| Crystal | Symmetry | Functional | Result |
|---|---|---|---|
| SrLaRu₂O₆ | No. 31 | DFT (r2SCAN) | O 2p orbital occupancy per atom 4.9; normalized first moment of the occupied O 2p projected density of states about E_F -4.67 eV |
| orthorhombic SiS2 | Ibam | r²SCAN+rVV10 | κ_L along the highest-κ direction at 300 K (r2SCAN, BTE) 34.77 W/(m K) |
| SrAl2O4 | P63 | DFT (r2SCAN) | modulus of elasticity in shear 46.4 GPa; elastic modulus 118 GPa; Poisson's coefficient ν 0.28; ρ 3.55 g/cc; B 87.0 GPa; universal elastic anisotropy index 0.09 |
| MgHfPt4Si2 | Amm2 | DFT (r2SCAN) | mean interband ε″ (800–2500 nm) 18 |